| Compound | Space group | Theory | Remark | Result |
|---|---|---|---|---|
| Rh2NbYSb2 | #31 | r2SCAN with spin–orbit coupling | The undoped crystal's own electrons and holes change the coefficient by 10 μV/K or more up to 10¹⁸ per cm³ at 600 K and up to 10¹⁹ at 900 K, and the second set's often at heavier doping and lower temperature too. Those values hang on the gap, and on giving electrons and holes the same relaxation time. HSE06 gives these bands a gap of 1.07 eV | undoped conductivity over relaxation time (a, 600 K) 0.0074 ×10¹⁸ per Ω m s; undoped conductivity over relaxation time (a, 900 K) 0.14 ×10¹⁸ per Ω m s; undoped conductivity over relaxation time (b, 600 K) 0.0011 ×10¹⁸ per Ω m s; undoped conductivity over relaxation time (b, 900 K) 0.023 ×10¹⁸ per Ω m s; undoped conductivity over relaxation time (c, 600 K) 0.0070 ×10¹⁸ per Ω m s; undoped conductivity over relaxation time (c, 900 K) 0.13 ×10¹⁸ per Ω m s |
| BaMg5Sb4 | P-3m1 | r2SCAN with spin–orbit coupling | The undoped crystal's own electrons and holes change the coefficient by 10 μV/K or more up to 10¹⁸ per cm³ at 600 K and up to 10¹⁹ at 900 K, and the second set's often at heavier doping and lower temperature too. Those values, of which some even have their sign reversed, hang on the gap, and on giving electrons and holes the same relaxation time. r2SCAN usually makes a gap too narrow. HSE06 gives these bands a gap of 0.65 eV | undoped conductivity over relaxation time (a, 300 K) 1.7e-05 ×10¹⁸ per Ω m s; undoped conductivity over relaxation time (a, 600 K) 0.017 ×10¹⁸ per Ω m s; undoped conductivity over relaxation time (a, 900 K) 0.23 ×10¹⁸ per Ω m s; undoped conductivity over relaxation time (c, 300 K) 2.4e-05 ×10¹⁸ per Ω m s; undoped conductivity over relaxation time (c, 600 K) 0.018 ×10¹⁸ per Ω m s; undoped conductivity over relaxation time (c, 900 K) 0.19 ×10¹⁸ per Ω m s |
| RuPSe | #14 | HSE06 with spin–orbit coupling | - | undoped conductivity over relaxation time (best conducting, 600 K) 0.0044 ×10¹⁸ per Ω m s; undoped conductivity over relaxation time (best conducting, 900 K) 0.11 ×10¹⁸ per Ω m s; undoped conductivity over relaxation time (second, 600 K) 0.0014 ×10¹⁸ per Ω m s; undoped conductivity over relaxation time (second, 900 K) 0.034 ×10¹⁸ per Ω m s; undoped conductivity over relaxation time (third, 600 K) 0.0012 ×10¹⁸ per Ω m s; undoped conductivity over relaxation time (third, 900 K) 0.031 ×10¹⁸ per Ω m s |
| ordered Hg0.5Cd0.5Te | #31 | r2SCAN with spin–orbit coupling | The undoped crystal's own electrons and holes change the coefficient by 10 μV/K or more up to 10¹⁸ per cm³ at 300 K, up to 10¹⁹ at 600 K and up to 10²⁰ at 900 K, and the second set's often at heavier doping and lower temperature too. Those values, of which some even have their sign reversed, hang on the gap, and on giving electrons and holes the same relaxation time. r2SCAN usually makes a gap too narrow. HSE06 gives these bands a gap of 0.45 eV | undoped conductivity over relaxation time (c, 300 K) 0.082 ×10¹⁸ per Ω m s; undoped conductivity over relaxation time (c, 600 K) 0.54 ×10¹⁸ per Ω m s; undoped conductivity over relaxation time (c, 900 K) 1.3 ×10¹⁸ per Ω m s |
| CdPo | #216 | r2SCAN with spin–orbit coupling | The undoped crystal's own electrons and holes change the coefficient by 10 μV/K or more up to 10¹⁹ per cm³ at 300 K, up to 10¹⁹ at 600 K and up to 10²⁰ at 900 K, and the second set's often at heavier doping and lower temperature too. Those values, of which some even have their sign reversed, hang on the gap, and on giving electrons and holes the same relaxation time. r2SCAN can close a real gap. HSE06 gives these bands no gap | undoped conductivity over relaxation time (300 K) 0.64 ×10¹⁸ per Ω m s; undoped conductivity over relaxation time (600 K) 1.7 ×10¹⁸ per Ω m s; undoped conductivity over relaxation time (900 K) 3.1 ×10¹⁸ per Ω m s |
| Y2CdGe2 | P4/mbm | HSE06 with spin–orbit coupling | - | undoped conductivity over relaxation time (a, 300 K) 160 ×10¹⁸ per Ω m s; undoped conductivity over relaxation time (a, 600 K) 160 ×10¹⁸ per Ω m s; undoped conductivity over relaxation time (a, 900 K) 160 ×10¹⁸ per Ω m s; undoped conductivity over relaxation time (c, 300 K) 240 ×10¹⁸ per Ω m s; undoped conductivity over relaxation time (c, 600 K) 230 ×10¹⁸ per Ω m s; undoped conductivity over relaxation time (c, 900 K) 230 ×10¹⁸ per Ω m s |
| W2Ag2O7 | #2 | r2SCAN with spin–orbit coupling | - | undoped conductivity over relaxation time (900 K) 0.00027 ×10¹⁸ per Ω m s |
| WMoTe4 | Cmm2 | HSE06 with spin–orbit coupling | - | undoped conductivity over relaxation time (600 K) 0.00025 ×10¹⁸ per Ω m s; undoped conductivity over relaxation time (900 K) 0.015 ×10¹⁸ per Ω m s |
| AgBiSCl2 | Cmcm | HSE06 with spin–orbit coupling | - | undoped conductivity over relaxation time (900 K) 0.00058 ×10¹⁸ per Ω m s |
| SnNS | #14 | r2SCAN with spin–orbit coupling | - | undoped conductivity over relaxation time (900 K) 0.00093 ×10¹⁸ per Ω m s |
| Ca5Si3 | I4/mcm | r2SCAN with spin–orbit coupling | The undoped crystal's own electrons and holes change the coefficient by 10 μV/K or more up to 10²¹ per cm³ at 300 K, up to 10²¹ at 600 K and up to 10²¹ at 900 K, and the second set's often at heavier doping and lower temperature too. Those values, of which some even have their sign reversed, hang on the overlap, and on giving electrons and holes the same relaxation time. r2SCAN can close a real gap. HSE06 gives these bands no gap | undoped conductivity over relaxation time (a, 300 K) 15 ×10¹⁸ per Ω m s; undoped conductivity over relaxation time (a, 600 K) 23 ×10¹⁸ per Ω m s; undoped conductivity over relaxation time (a, 900 K) 31 ×10¹⁸ per Ω m s; undoped conductivity over relaxation time (c, 300 K) 12 ×10¹⁸ per Ω m s; undoped conductivity over relaxation time (c, 600 K) 12 ×10¹⁸ per Ω m s; undoped conductivity over relaxation time (c, 900 K) 14 ×10¹⁸ per Ω m s |
| AlInZnSe4 | #82 | r2SCAN with spin–orbit coupling | - | undoped conductivity over relaxation time (a, 900 K) 8.1e-05 ×10¹⁸ per Ω m s; undoped conductivity over relaxation time (c, 900 K) 5.5e-05 ×10¹⁸ per Ω m s |